Task: estimate the WC result for WO3 (P6322).
Answer: unit cell volume 95.17 Å³ and number of formula units Z 2

Task: estimate the hybrid DFT (HSE06) result for Ba2ScBiO6 (Fm-3m, #225).
Answer: unit cell volume 584.9 Å³ and number of formula units Z 4

Q: What does DFT (r2SCAN) give for LaNiAl (C2/m, #12)?
A: The unit cell volume (Z = 4) is 250.5 Å³ and the volume per atom is 20.88 Å³.

Task: estimate the r2SCAN+D3(BJ) result for ZnO (P4_2/mnm, #136).
Answer: unit cell volume (8 atoms) 97.46 Å³